Computed values

| Crystal | Symmetry | Functional | Result |
|---|---|---|---|
| NaCl-type lanthanum nitride | - | PBEsol | conventional cell volume 144.7 Å³; number of atoms in the cell 8 |
| strontium niobium titanium oxide Sr2NbTiO6 | P4/mmm | MACE-MPA-0 (machine-learned potential) | unit-cell volume 129.9 Å³; number of atoms in the cell 10 |